Simulation summary

Formula & Space group & Case & observed & Theory & Result \\
\hline
B2 MnRh & - & biaxially strained by +1.6% in the (110) plane & unstrained MnRh (tetragonal CuAu (L1_0) type, P4/mmm): ordered moment 2.3 μB (for Mn, 77 K, neutron diffraction) & r2SCAN+rVV10 & D(E) averaged from about 0.2 eV below to about 0.2 eV above E$_{F}$ 0.885 states/eV per atom; mean magnitude of the group velocity on the Fermi surface 3.819 10⁵ m/s; spin polarization ratio near the Fermi energy 66.00 %; highest spin moment of any atom 3.733 μ_B; E$_{strain}$ 7.372 meV atom⁻¹; average in-plane stress (tensile positive) 5.037 GPa \\
Cu$_{4}$Ni & I4/mmm & - & - & DFT (PBEsol) & D(E) averaged from about 0.2 eV below to about 0.2 eV above E$_{F}$ 0.522 states/eV per atom \\
Fe$_{3}$Si$_{2}$ & R$\bar{3}$m & -2.25% biaxial strain in (0001), no Poisson relaxation & - & r2SCAN meta-GGA & D(E) averaged from about 0.2 eV below to about 0.2 eV above E$_{F}$ 0.544 states/eV per atom; spin polarization ratio near the Fermi energy -11.64 %; highest spin moment of any atom 2.120 μ_B \\
cobalt metal (Co) & Pm$\bar{3}$n & - & Co (phase not stated): ordered moment 1.71 μB (for Co, spin moment, 3d plus 4s, neutron diffraction) & rSCAN & D(E) averaged from about 0.2 eV below to about 0.2 eV above E$_{F}$ 1.108 states/eV per atom; spin polarization ratio near the Fermi energy -77.17 %; highest spin moment of any atom 1.897 μ_B \\
N$_{3}$NbTaV & P3m1 & under 12 GPa pressure & - & DFT (PBEsol) & D(E) averaged from about 0.2 eV below to about 0.2 eV above E$_{F}$ 0.565 states/eV per atom \\
AsNbO$_{2}$Sr & P4/mmm & - & - & r2SCAN meta-GGA & D(E) averaged from about 0.2 eV below to about 0.2 eV above E$_{F}$ 0.077 states/eV per atom \\
Au$_{2}$MoNb$_{2}$ & I4/mmm & - & - & r2SCAN+SOC & D(E) averaged from about 0.2 eV below to about 0.2 eV above E$_{F}$ 0.527 states/eV per atom \\
Al$_{3}$CuNi$_{2}$ & Cmmm & - & - & r2SCAN+rVV10 & D(E) averaged from about 0.2 eV below to about 0.2 eV above E$_{F}$ 0.257 states/eV per atom \\
ordered ScP$_{0.5}$As$_{0.5}$ & R$\bar{3}$m & - & - & SCAN & D(E) averaged from about 0.2 eV below to about 0.2 eV above E$_{F}$ 0.109 states/eV per atom \\
PdScSn & P$\bar{6}$2m & under uniaxial strain of +2% in the [0001] direction & - & LAK & D(E) averaged from about 0.2 eV below to about 0.2 eV above E$_{F}$ 0.321 states/eV per atom \\
dipalladium silicide (Pd$_{2}$Si) & P$\bar{6}$2m & under uniaxial strain of +1.5% in the [11$\bar{2}$0] direction, other dimensions fixed & - & DFT (PBEsol) & D(E) averaged from about 0.2 eV below to about 0.2 eV above E$_{F}$ 0.208 states/eV per atom; E$_{strain}$ 2.536 meV atom⁻¹; uniaxial normal stress (compression negative) 3.802 GPa \\
AlCaGa$_{3}$ & I4mm & under 8 GPa pressure & - & r2SCAN-L & D(E) averaged from about 0.2 eV below to about 0.2 eV above E$_{F}$ 0.176 states/eV per atom \\